DFT results

WTe2 in R3m, no. 160 by r²SCAN+rVV10 → conventional cell volume (hexagonal axes, 9 atoms) 233.2 Å³
Ga2AlAs3 in Cmc21 by PET-OMAD-S+D3(BJ) (machine-learned potential) → unit cell volume 530.1 Å³, number of atoms in the cell 24, volume per atom 22.09 Å³
Al2Sn2O5 in P2_1/c, no. 14 by r²SCAN+rVV10 → unit-cell volume 933.8 Å³, number of formula units Z 8
Ba2CaS3 in P-3m1, no. 164 by N12 → volume of the unit cell 171.0 Å³, number of atoms in the cell 6, volume per atom 28.50 Å³
CaMgAu4 in F-43m, no. 216 by r2SCAN → cell volume V 484.1 Å³, number of atoms in the cell 24
SiOCl2 in P-1 by r²SCAN+rVV10 → unit-cell volume (16 atoms) 356.3 Å³, volume per atom 22.27 Å³
MgHgBeS3 in P3m1 by PET-MAD-S 1.6+D3(BJ) (machine-learned potential) → unit cell volume (12 atoms) 245.8 Å³
NbWS4 in P-6m2, no. 187 by GFN1-xTB (tight binding) → unit cell volume (6 atoms) 100.8 Å³
BaAl5 in P6/mmm, no. 191 by PBEsol → unit cell volume (Z = 1) 133.6 Å³
Ga2Te3 in Imm2, no. 44 by LDA → conventional cell volume 294.1 Å³, number of formula units Z 2
Zr3TiSe in Pm-3m, no. 221 by r2SCAN → conventional cell volume 121.6 Å³, number of formula units Z 1
NiPt3Al4 in R3 by r2SCAN → unit-cell volume (hexagonal axes, Z = 3) 335.3 Å³
Sc3InN4 in C2/m, no. 12 by PET-MAD-S 1.6 (machine-learned potential) → unit cell volume (16 atoms) 186.4 Å³
C4H8N2O4 in C2/m, no. 12 by optPBE-vdW → unit cell volume (36 atoms) 341.4 Å³, volume per atom 9.484 Å³
InGa5P6 in P3m1, no. 156 by vdW-DF → cell volume V 278.0 Å³, number of formula units Z 1
Heusler ScAu2Al by r2SCAN → conventional cell volume 280.5 Å³, number of formula units Z 4
SnPtS4 in P-3m1, no. 164 by r²SCAN+rVV10 → cell volume V (Z = 1) 125.7 Å³, volume per atom 20.95 Å³
Ga6AlN2As5 in Cm, no. 8 by GFN1-xTB (tight binding) → volume of the unit cell 559.8 Å³, number of atoms in the cell 28
Hg2Ta3Se6 in P3m1, no. 156 by r²SCAN+rVV10 → unit cell volume 259.7 Å³, number of formula units Z 1, volume per atom 23.61 Å³
Se2I in C2/m, no. 12 by rev-vdW-DF2 → cell volume V 371.9 Å³, number of atoms in the cell 12
YMo3(BO3)4 in R32, no. 155 by r²SCAN+U → unit cell volume (hexagonal axes) 660.0 Å³, number of atoms in the cell 60
Co21In2B6 in Fm-3m, no. 225 by r2SCAN → unit-cell volume 1170 Å³, number of atoms in the cell 116
Cs2Te in Pnma, no. 62 by PBEsol → volume of the conventional unit cell (12 atoms) 602.7 Å³
Co2VO5 in Cc by r2SCAN → unit cell volume 301.4 Å³, number of atoms in the cell 32